* Co2Fe3Sb(PO4)6 (P1): r2SCAN+U ΔH_f -2.13 eV atom⁻¹